formula & symmetry & functional & result \\
\hline
monoclinic SbP$_{4}$O$_{12}$ & P2$_{1}$, monoclinic & DFT-r2SCAN & mean Bader charge (Sb) 2.63 e; mean Bader charge (P) 3.87 e; mean Bader charge (O) -1.51 e \\
trigonal InGaUCl$_{6}$ & P$\bar{3}$1c, trigonal & r²SCAN+U & net magnetic moment 0.22 μB per atom \\